When In₂GaAsSb₂ in Imm2 is calculated with DFT (r2SCAN), the unit cell volume is 368.5 Å³, the number of formula units Z is 2 and the volume per atom is 30.71 Å³. We ran hybrid DFT (HSE06) on Sm₂MnTiO₆ in P2₁/c and found that its unit cell volume is 241.8 Å³ and its number of atoms in the cell is 20. We ran DFT (PBEsol) on Co₂Cu₂Al in I4/mmm and found that its unit cell volume (10 atoms) is 111.3 Å³. When Na₂Sr₅Ca₄Sn₃O₄ in Cmmm is calculated with r²SCAN+rVV10, the unit cell volume (Z = 2) is 855.4 Å³. We ran revTPSS on tetragonal WSi2 in I4/mmm and found that its unit cell volume (Z = 2) is 79.68 Å³. We ran DFT (PBEsol) on Si₂GeSn in R3m and found that its unit cell volume (hexagonal axes, 12 atoms) is 292.9 Å³ and its volume per atom is 24.41 Å³. We ran DFT (r2SCAN) on zircon-type lutetium arsenate and found that its unit cell volume is 301.7 Å³ and its number of atoms in the cell is 24. We ran DFT (PBEsol) on TaRe2 in I4/mmm and found that its unit cell volume is 93.27 Å³, its number of formula units Z is 2 and its volume per atom is 15.54 Å³. When MnFeO₂ in P4̄m2 is calculated with r²SCAN+U, the unit cell volume (4 atoms) is 50.44 Å³. When Ta₅VSi₂ in P4̄m2 is calculated with PET-OMat-S (machine-learned potential), the unit cell volume is 130.3 Å³, the number of atoms in the cell is 8 and the volume per atom is 16.28 Å³. When 3R-Ta2CS2 in R-3m is calculated with r²SCAN+rVV10, the unit cell volume (hexagonal axes, 15 atoms) is 239.2 Å³ and the volume per atom is 15.95 Å³. When Cs2ThCl4I2 in C2/m is calculated with SevenNet-0+D3(BJ) (machine-learned potential), the unit cell volume (18 atoms) is 687.3 Å³ and the volume per atom is 38.18 Å³. We ran hybrid DFT (HSE06) on Y₃Cu₃SeS₅ in P31m and found that its unit cell volume is 252.8 Å³ and its number of atoms in the cell is 12. We ran PW91 on BiTe in Fm-3m and found that its unit cell volume is 273.2 Å³, its number of formula units Z is 4 and its volume per atom is 34.15 Å³. We ran DFT (PBEsol) on Ta₆HfC₇ in Immm and found that its unit cell volume (Z = 2) is 310.6 Å³ and its volume per atom is 11.09 Å³. We ran DFT (r2SCAN) on MgSnN₂ (magnesium tin nitride) in Cm and found that its unit cell volume is 223.8 Å³ and its number of formula units Z is 4. When MgHgH₃F in Amm2 is calculated with DFT (PBE), the unit cell volume is 151.3 Å³ and the number of formula units Z is 2. When Sc₃In₂N₅ in C2/m is calculated with MACE-MPA-0 (machine-learned potential), the unit cell volume is 240.1 Å³ and the number of atoms in the cell is 20. We ran DFT (r2SCAN) on Cu₅Ga₂Al in I4/mmm and found that its unit cell volume (16 atoms) is 201.6 Å³. We ran CHGNet 0.3.0 (machine-learned potential) on UBi₂O₆ in P3̄m1 and found that its unit cell volume (Z = 1) is 129.2 Å³. When Sn₃GeS₂Se₆ in P3m1 is calculated with optPBE-vdW, the unit cell volume is 312.4 Å³ and the number of formula units Z is 1. When Au2CuTiTe4 in I-42m is calculated with DFT (r2SCAN), the unit cell volume is 466.0 Å³ and the number of atoms in the cell is 16. When Th4PdAu in I422 is calculated with DFT (r2SCAN), the unit cell volume is 326.8 Å³ and the number of formula units Z is 2. We ran r²SCAN+rVV10 on Rb₂Sb₂Se₃S in P1 and found that its unit cell volume is 274.8 Å³, its number of formula units Z is 1 and its volume per atom is 34.35 Å³.